ordered Sc₀.₂₅Ga₀.₂₅Al₀.₅N (Cmmm), uniaxial strain ε = -0.75% along [100] by r2SCAN -> theoretical smallest valence-to-conduction band gap at the same k-point 2.755 eV
Ba2SrCaS4 (P2/m) by WC -> theoretical smallest valence-to-conduction band gap at the same k-point 2.085 eV
BeCd₃Se₂Te₂ (Cmm2) by revPBE0 -> theoretical smallest valence-to-conduction band gap at the same k-point 2.476 eV
Ba2AgO2F (R-3m) by GW (G0W0@r2SCAN) -> theoretical smallest valence-to-conduction band gap at the same k-point 4.082 eV
ZnBi2SnO6 (R3) by revPBE0 -> theoretical smallest valence-to-conduction band gap at the same k-point 5.243 eV
HAlS₂ (R3m) by HSE06 -> theoretical smallest valence-to-conduction band gap at the same k-point 4.500 eV
Pb₂TeCl₂ (R3̄m) by rVV10 -> theoretical smallest valence-to-conduction band gap at the same k-point 1.681 eV
CaCd₂Zn₂Te₅ (R3m), uniaxial strain ε = -0.75% along [0001] by RS-DDH -> theoretical smallest valence-to-conduction band gap at the same k-point 1.630 eV
ordered CdS₀.₇₅Se₀.₂₅ (Pm), +1.5% [100]/[001] shear strain by r2SCAN -> theoretical smallest valence-to-conduction band gap at the same k-point 1.378 eV
Rb2PoI6 (I4/m) by PBEsol -> theoretical smallest valence-to-conduction band gap at the same k-point 1.851 eV
ordered MgSe₀.₈Te₀.₂ (I4/m) by GW (G0W0@r2SCAN) -> theoretical smallest valence-to-conduction band gap at the same k-point 3.050 eV
SrFI (P4/nmm) by HSE06 -> theoretical smallest valence-to-conduction band gap at the same k-point 5.474 eV